Simulation summary

1. Mg3CdO4 (Pm-3m): DFT (PBEsol) volume of the unit cell 84.92 Å³, number of formula units Z 1
2. Mo4TaTiSc4C10 (P2/m): r2SCAN meta-GGA unit cell volume 439.6 Å³, number of atoms in the cell 40
3. LiAc2AgO4 (P-1): r2SCAN meta-GGA unit cell volume 247.8 Å³, number of atoms in the cell 16
4. Lu2BaSe4 (Fd-3m): DFT-LDA volume of the unit cell 1726 Å³, number of formula units Z 8
5. AlScN2 (P-4m2): DFT-LDA volume of the unit cell 47.75 Å³, number of formula units Z 1
6. ordered In0.5Ga0.5N (Cm): GFN1-xTB (tight binding) volume of the unit cell 358.2 Å³, number of atoms in the cell 24
7. Ti2NbPt3 (Imma): DFT (PBEsol) cell volume (Z = 4) 366.5 Å³
8. NbHf3C4 (Pmmm): optB88-vdW unit cell volume (8 atoms) 97.90 Å³